| Crystal | Symmetry | Theory | Energy above hull (E_hull) [meV/atom] | Cohesive energy E_c [eV per atom] | N(E_F) [per eV per atom] | Bare Sommerfeld coefficient [mJ/(mol K²)] | Volumetric mass density [g/cm^3] | ΔE_f with SOC [eV per atom] |
|---|---|---|---|---|---|---|---|---|
| Mn3Pd2Pt3 | Cmmm | r2SCAN | 14 | 4.94 | 0.46 | 8.72 | 13.46 | -0.559 |